[r2SCAN+rVV10] W2SSe3 in Pmm2, #25: volume of the unit cell = 240.4 Å³, number of formula units Z = 2, volume per atom = 20.03 Å³
[r2SCAN+U] SrCoO2F in Pnma, #62: conventional cell volume = 506.0 Å³, number of formula units Z = 8
[r2SCAN+U] NiIn5V6O24 in P-1: unit cell volume = 473.0 Å³, number of formula units Z = 1
[vdW-DF2] corundum-type vanadium sesquioxide: volume of the unit cell (hexagonal axes) = 315.3 Å³, number of atoms in the cell = 30